Simulation summary

TiPoO4 (space group Cmc21, #36) | HSE06, on the structure from HSEsol | high-frequency dielectric constant (HSE06) 5.56